Computed values

crystal & symmetry & system & theory & result \\
\hline
C10H14N4S2 & P21/c & - & r2SCAN+rVV10 & electron effective mass 3.10 m_0 \\
orthorhombic Cu$_{2}$Si & Immm & - & r²SCAN & shortest Cu–Si bond length 2.46 Å \\
Rb2HgNpBr6 & R-3 & - & r2SCAN+rVV10 & unsigned on-site spin magnetic moment (Np, w/ SOC) 2.85 Bohr magnetons \\
cubic SrTiIrIn & F-43m & - & HSE & computed VBM–CBM gap 1.00 eV \\
orthorhombic La$_{4}$SiO$_{8}$ & Pnma & Cr$_\text{La}$ defect, direct coordinates 0.01 0.25 0.01, Wyckoff symbol 4c & HSE & charge-state transition level (1−/0) referenced to the VBM 3.00 eV; charge-state transition level (1−/0) under the CBM 2.70 eV; charge-state transition level (2−/1−) referenced to the VBM 5.35 eV; charge-state transition level (2−/1−) under the CBM 0.35 eV; charge-state transition level (3−/2−) referenced to the VBM 5.60 eV; charge-state transition level (3−/2−) under the CBM 0.10 eV \\
InZnLaTe3 & P21/m, monoclinic & - & r2SCAN+rVV10 & number of electrons in occupied 5d states per La atom 1.9; number of electrons in occupied 4f states per La atom 0.2; lanthanum 4f band centre (filled states only, valence band top at zero) -1.40 eV; number of electrons in occupied 3d states per Zn atom 10; zinc 3d band centre (filled states only, valence band top at zero) -7.40 eV; number of electrons in occupied 5s states per In atom 1.9 \\
Y3Pd5 & Cmcm & (110) surface, ending in Pd over Pd and 2 Y & r²SCAN & WF 3.55 eV \\
CaLaSi2 & Pmc21 & - & MACE-MPA-0 (machine-learned potential) & wavenumber of the lowest-lying optical phonon at the Brillouin zone centre (negative if imaginary) 84.38 cm⁻¹ \\
tetragonal La$_{2}$Ni$_{4}$CuSn$_{3}$ & P-4m2 & - & r²SCAN & electronic DOS at the Fermi energy 0.68 per eV per atom \\
trigonal KTa(PO$_{4}$)$_{2}$ & P-3 & - & r²SCAN & computed VBM–CBM gap 4.20 eV \\
cubic YCu$_{3}$Ni$_{4}$O$_{12}$ & Im-3 & - & r2SCAN+U & (V$_{xx}$ − V$_{yy}$)/V$_{zz}$ at the Ni site 0.00; absolute value of eQV_zz/h at the nickel nucleus 5.65 MHz; Ni NQR frequency ν$_{NQR}$ (highest line) 2.83 MHz; V$_{zz}$ at the O nucleus -13.5 ×10²¹ V/m²; (V$_{xx}$ − V$_{yy}$)/V$_{zz}$ at the O site 0.11; absolute value of eQV_zz/h at the oxygen nucleus 8.38 MHz \\
tetragonal Ni$_{2}$AuSn & I4/mmm & - & GGA-PBEsol & formation enthalpy -0.14 eV atom⁻¹ \\